DFT results

- HfZr2Ni9 intermetallic [P4/mmm, #123]: r²SCAN elastic constant (C11) 280 GPa, elastic constant (C12) 145 GPa, elastic constant (C13) 145 GPa, elastic constant (C33) 279 GPa, elastic constant (C44) 88.1 GPa, elastic constant (C66) 88.4 GPa
- La2CuAu [Pmc21]: r²SCAN elastic constant (C11) 89.9 GPa, elastic constant (C12) 48.2 GPa, elastic constant (C13) 44.6 GPa, elastic constant (C22) 90.9 GPa, elastic constant (C23) 55.3 GPa, elastic constant (C33) 80.1 GPa
- C6O2F4 (tetrafluorobenzoquinone) [P21/c, #14]: r2SCAN+rVV10 elastic constant (C44) 7.7 GPa, elastic constant (C55) 7.1 GPa, elastic constant (C66) 6.6 GPa, elastic constant (C15) 4.5 GPa, elastic constant (C25) -4.1 GPa, elastic constant (C35) -0.7 GPa
- Zr5Sb [Cmmm]: r²SCAN elastic constant (C11) 124 GPa, elastic constant (C12) 70.0 GPa, elastic constant (C13) 110 GPa, elastic constant (C22) 148 GPa, elastic constant (C23) 71.8 GPa, elastic constant (C33) 125 GPa